DFT results

Calculations on D022 VNi₃ with MACE-MPA-0 (machine-learned potential) yield a unit cell volume (Z = 2) of 90.67 Å³.

With GGA-PBE, we obtain for PtAgCuAl (space group F-43m) a unit cell volume (16 atoms) of 239.8 Å³.